Simulation summary

Within r²SCAN, V6Au (R-3) is found to have an unscreened Drude ħω_p of 3.03 eV, a smallest eigenvalue of the unscreened plasma frequency tensor of 2.85 eV, a position of the lowest plasmon resonance of 14.37 eV, a plasmonic FOM (−Re ε/Im ε) at 633 nm of 0.07, a solar absorptance α<sub>s</sub> (opaque) of 36 % and a luminous transmittance of a 10 nm thick film of 17 %.